When rhombohedral N<sub>2</sub>NaNb (No. 166) is calculated with r²SCAN, the electron density of states mass is 1.6 m_e, the effective density of conduction states at 300 K is 5.1e+19 per cm³, the distance to the next conduction band is 2.16 eV, the hole mass is 0.40 m_e, the hole density of states mass is 1.4 m_e and the effective density of valence states at 300 K is 4.3e+19 per cm³.

We ran r²SCAN+rVV10 on triclinic C<sub>23</sub>H<sub>13</sub>Cl<sub>2</sub>NO (No. 2) and found that its electron density of states mass is 6.8 m_e, its effective density of conduction states at 300 K is 4.5e+20 per cm³, its distance to the next conduction band is 0.03 eV, its hole mass is 14 m_e, its hole density of states mass is 10 m_e and its effective density of valence states at 300 K is 7.9e+20 per cm³.

We ran r²SCAN+rVV10 on In2HfI6 (R-3) and found that its electron density of states mass is 4.3 m_e, its effective density of conduction states at 300 K is 2.2e+20 per cm³, its distance to the next conduction band is 0.00 eV, its hole mass is 1.1 m_e, its hole density of states mass is 4.8 m_e and its effective density of valence states at 300 K is 2.6e+20 per cm³.

When monoclinic BaCsO<sub>3</sub>Pd (No. 12) is calculated with r²SCAN, the electron density of states mass is 9.2 m_e, the effective density of conduction states at 300 K is 7e+20 per cm³, the distance to the next conduction band of its spin is 0.00 eV, the hole mass is 4.7 m_e, the hole density of states mass is 10 m_e and the effective density of valence states at 300 K is 8.5e+20 per cm³.

We ran r²SCAN+U on cubic LaNiO<sub>6</sub>SrTa (No. 216) and found that its electron density of states mass is 31 m_e, its effective density of conduction states at 300 K is 4.3e+21 per cm³, its distance to the next conduction band of its spin is 0.00 eV, its hole mass is 2.7 m_e, its hole density of states mass is 8.1 m_e and its effective density of valence states at 300 K is 5.8e+20 per cm³.

When monoclinic Ag<sub>2</sub>O<sub>6</sub>TeZn<sub>2</sub> (No. 12) is calculated with r²SCAN, the electron density of states mass is 0.46 m_e, the effective density of conduction states at 300 K is 7.7e+18 per cm³, the distance to the next conduction band is 3.41 eV, the hole mass is 1.8 m_e, the hole density of states mass is 3.1 m_e and the effective density of valence states at 300 K is 1.3e+20 per cm³.

We ran r²SCAN+rVV10 on trigonal AgCl<sub>6</sub>SeTl (No. 149) and found that its electron density of states mass is 5.0 m_e, its effective density of conduction states at 300 K is 2.8e+20 per cm³, its distance to the next conduction band is 0.00 eV, its hole mass is 2.3 m_e, its hole density of states mass is 3.4 m_e and its effective density of valence states at 300 K is 1.6e+20 per cm³.

When CsDyMgCl6 (P312) is calculated with r²SCAN+rVV10, the electron density of states mass is 4.2 m_e, the effective density of conduction states at 300 K is 2.2e+20 per cm³, the distance to the next conduction band is 0.15 eV, the hole mass is 5.2 m_e, the hole density of states mass is 12 m_e and the effective density of valence states at 300 K is 1e+21 per cm³.

When InSiSe3 (P-31m) is calculated with r²SCAN+rVV10, the electron density of states mass is 0.15 m_e, the effective density of conduction states at 300 K is 1.5e+18 per cm³, the distance to the next conduction band is 0.58 eV, the hole mass is 0.90 m_e, the hole density of states mass is 3.7 m_e and the effective density of valence states at 300 K is 1.8e+20 per cm³.

When tetragonal Cu<sub>2</sub>MnS<sub>4</sub>Si (No. 121) is calculated with r²SCAN, the electron density of states mass is 5.1 m_e, the effective density of conduction states at 300 K is 2.9e+20 per cm³, the distance to the next conduction band of its spin is 0.15 eV, the hole mass is 1.9 m_e, the hole density of states mass is 3.5 m_e and the effective density of valence states at 300 K is 1.7e+20 per cm³.

When trigonal FeGaIrO<sub>6</sub> (No. 163) is calculated with r²SCAN+U, the electron density of states mass is 1.1 m_e, the effective density of conduction states at 300 K is 2.9e+19 per cm³, the distance to the next conduction band of its spin is 0.11 eV, the hole mass is 2.6 m_e, the hole density of states mass is 4.0 m_e and the effective density of valence states at 300 K is 2e+20 per cm³.

When hexagonal Ga<sub>2</sub>O<sub>4</sub>Ra (No. 182) is calculated with r²SCAN, the electron density of states mass is 0.34 m_e, the effective density of conduction states at 300 K is 5e+18 per cm³, the distance to the next conduction band is 1.86 eV, the hole mass is 7.9 m_e, the hole density of states mass is 12 m_e and the effective density of valence states at 300 K is 1.1e+21 per cm³.

We ran r²SCAN+rVV10 on orthorhombic AlAs<sub>3</sub>Ca<sub>3</sub> (No. 64) and found that its electron density of states mass is 0.55 m_e, its effective density of conduction states at 300 K is 1e+19 per cm³, its distance to the next conduction band is 0.39 eV, its hole mass is 1.1 m_e, its hole density of states mass is 1.5 m_e and its effective density of valence states at 300 K is 4.6e+19 per cm³.

When NH4Y(SO4)2·H2O (P21/c) is calculated with r²SCAN, the electron density of states mass is 4.2 m_e, the effective density of conduction states at 300 K is 2.1e+20 per cm³, the distance to the next conduction band is 0.00 eV, the hole mass is 23 m_e, the hole density of states mass is 15 m_e and the effective density of valence states at 300 K is 1.5e+21 per cm³.

We ran r²SCAN+U+rVV10 on monoclinic Cl<sub>4</sub>F<sub>2</sub>Rb<sub>2</sub>V (No. 12) and found that its electron density of states mass is 14 m_e, its effective density of conduction states at 300 K is 1.3e+21 per cm³, its distance to the next conduction band of its spin is 0.00 eV, its hole mass is 14 m_e, its hole density of states mass is 11 m_e and its effective density of valence states at 300 K is 8.7e+20 per cm³.

When orthorhombic O<sub>4</sub>Rb<sub>2</sub>Te (No. 40) is calculated with r²SCAN, the electron density of states mass is 0.63 m_e, the effective density of conduction states at 300 K is 1.3e+19 per cm³, the distance to the next conduction band is 0.93 eV, the hole mass is 11 m_e, the hole density of states mass is 13 m_e and the effective density of valence states at 300 K is 1.1e+21 per cm³.

We ran r²SCAN+rVV10 on kapellasite (Cl<sub>2</sub>Cu<sub>3</sub>H<sub>6</sub>O<sub>6</sub>Zn) and found that its electron density of states mass is 6.2 m_e, its effective density of conduction states at 300 K is 3.8e+20 per cm³, its distance to the next conduction band of its spin is 0.21 eV, its distance to the conduction bottom of the other spin is 2.01 eV, its hole mass is 2.5 m_e and its hole density of states mass is 2.7 m_e.

When orthorhombic GaSrY (No. 62) is calculated with r²SCAN, the electron density of states mass is 0.50 m_e, the effective density of conduction states at 300 K is 8.8e+18 per cm³, the distance to the next conduction band is 0.25 eV, the hole mass is 0.46 m_e, the hole density of states mass is 0.76 m_e and the effective density of valence states at 300 K is 1.7e+19 per cm³.

We ran r²SCAN+rVV10 on MgCdSe2 (Cm) and found that its electron density of states mass is 0.17 m_e, its effective density of conduction states at 300 K is 1.8e+18 per cm³, its distance to the next conduction band is 1.47 eV, its hole mass is 0.94 m_e, its hole density of states mass is 1.5 m_e and its effective density of valence states at 300 K is 4.8e+19 per cm³.

We ran r²SCAN+rVV10 on rhombohedral AsKLiRb (No. 160) and found that its electron density of states mass is 0.17 m_e, its effective density of conduction states at 300 K is 1.8e+18 per cm³, its distance to the next conduction band is 3.35 eV, its hole mass is 1.8 m_e, its hole density of states mass is 6.0 m_e and its effective density of valence states at 300 K is 3.7e+20 per cm³.

We ran r²SCAN+rVV10 on monoclinic Bi<sub>2</sub>Cl<sub>12</sub>Cs<sub>4</sub>Cu (No. 12) and found that its electron density of states mass is 3.7 m_e, its effective density of conduction states at 300 K is 1.8e+20 per cm³, its distance to the next conduction band of its spin is 2.65 eV, its hole mass is 2.5 m_e, its hole density of states mass is 3.1 m_e and its effective density of valence states at 300 K is 1.4e+20 per cm³.

When orthorhombic Co<sub>2</sub>O<sub>10</sub>SeTe<sub>3</sub> (No. 62) is calculated with r²SCAN+U, the electron density of states mass is 2.4 m_e, the effective density of conduction states at 300 K is 9.6e+19 per cm³, the distance to the next conduction band of its spin is 0.02 eV, the hole mass is 5.0 m_e, the hole density of states mass is 3.7 m_e and the effective density of valence states at 300 K is 1.8e+20 per cm³.

When monoclinic Br<sub>6</sub>In<sub>3</sub>Na<sub>2</sub>Rb (No. 12) is calculated with r²SCAN+rVV10, the electron density of states mass is 1.1 m_e, the effective density of conduction states at 300 K is 2.9e+19 per cm³, the distance to the next conduction band is 0.15 eV, the hole mass is 3.1 m_e, the hole density of states mass is 4.1 m_e and the effective density of valence states at 300 K is 2.1e+20 per cm³.

When trigonal As<sub>2</sub>O<sub>8</sub>Rb<sub>3</sub>Y (No. 164) is calculated with r²SCAN, the electron density of states mass is 0.45 m_e, the effective density of conduction states at 300 K is 7.7e+18 per cm³, the distance to the next conduction band is 1.26 eV, the hole mass is 7.9 m_e, the hole density of states mass is 9.1 m_e and the effective density of valence states at 300 K is 6.9e+20 per cm³.